Computed values

Task: estimate the DFT (PBE) result for Ni3Sn [P63/mmc].
Answer: volume of the conventional unit cell (Z = 2) 105.8 Å³

Q: What does PBE+D3(BJ) give for AuI4Sc [C2/m]?
A: The conventional cell volume is 417.5 Å³ and the number of formula units Z is 2.

Q: What does r²SCAN+U give for Ba2CrO6Os [P6_3/mmc]?
A: The volume of the conventional unit cell is 526.8 Å³, the number of formula units Z is 4 and the volume per atom is 13.17 Å³.

Task: estimate the DFT (r2SCAN) result for Fe2Ga3Mn4 [C2/m].
Answer: unit-cell volume 471.2 Å³ and number of atoms in the cell 36

Q: What does BEEF-vdW give for CoPtRuTa [Pmmm]?
A: The unit cell volume is 57.39 Å³ and the number of formula units Z is 1.

Task: estimate the DFT (r2SCAN) result for Ta3Au4 [I4/mmm].
Answer: cell volume (14 atoms) 243.0 Å³ and volume per atom 17.36 Å³

Task: estimate the DFT (PBE) result for InO6V3 [R3].
Answer: unit cell volume (hexagonal axes) 694.9 Å³ and number of formula units Z 3

Task: estimate the hybrid DFT (HSE06) result for Al4NP2As [P-4m2].
Answer: conventional cell volume (Z = 1) 142.7 Å³